DFT results

| formula | symmetry | method | result |
|---|---|---|---|
| CoCa₂SbO₆ | No. 14 | r2SCAN+U | avg. on-site spring constant k of Ca 129 N/m; avg. on-site spring constant k of Co 225 N/m; avg. on-site spring constant k of Sb 570 N/m; avg. on-site spring constant k of O 189 N/m |
| MoZnTeO₆ | No. 18 | r2SCAN+rVV10 | avg. on-site spring constant k of Zn 121 N/m; avg. on-site spring constant k of Mo 895 N/m; avg. on-site spring constant k of Te 400 N/m; avg. on-site spring constant k of O 238 N/m |
| perovskite gadolinium scandate | - | r2SCAN meta-GGA | avg. on-site spring constant k of Gd 210 N/m; avg. on-site spring constant k of Sc 272 N/m; avg. on-site spring constant k of O 169 N/m |
| Na₂Ni(SeO₄)₂·2H₂O | No. 2 | r2SCAN+U | avg. on-site spring constant k of Na 42 N/m; avg. on-site spring constant k of Ni 204 N/m; avg. on-site spring constant k of H 254 N/m; avg. on-site spring constant k of Se 942 N/m; avg. on-site spring constant k of O 324 N/m |
| vacancy-ordered double perovskite rubidium hexabromotitanate(IV) | - | r2SCAN+rVV10 | avg. on-site spring constant k of Rb 18 N/m; avg. on-site spring constant k of Ti 153 N/m; avg. on-site spring constant k of Br 63 N/m |
| BaMo₂P₄O₁₄ | No. 15 | r2SCAN+U | avg. on-site spring constant k of Ba 71 N/m; avg. on-site spring constant k of Mo 385 N/m; avg. on-site spring constant k of P 1022 N/m; avg. on-site spring constant k of O 368 N/m |
| Ni₂TlS₂ | No. 139 | r2SCAN meta-GGA | avg. on-site spring constant k of Tl 19 N/m; avg. on-site spring constant k of Ni 106 N/m; avg. on-site spring constant k of S 108 N/m |
| BaCa4Te5 | C2/m | r2SCAN+rVV10 | avg. on-site spring constant k of Ba 79 N/m; avg. on-site spring constant k of Ca 58 N/m; avg. on-site spring constant k of Te 69 N/m |